Computed values

β-In0.25Ga1.75O3/β-Al0.75In0.5Ga0.75O3 on β-In0.25Ga1.75O3(010) was studied in a dielectric-dependent hybrid + SOC (remark: this method failed a lab check: barrier for holes), where its hole barrier from the first layer into the second equals -0.0431 eV.

Within a dielectric-dependent hybrid + SOC, the K$_{0.5}$Na$_{0.5}$TaO$_{3}$–Ba$_{0.5}$Ca$_{0.5}$TiO$_{3}$ heterointerface, (001) orientation, at the in-plane lattice constant of BaTiO$_{3}$ is found to have a hole barrier from the first layer into the second of -0.355 eV, a calculated first layer's gap of 3.85 eV and a calculated second layer's gap of 3.30 eV.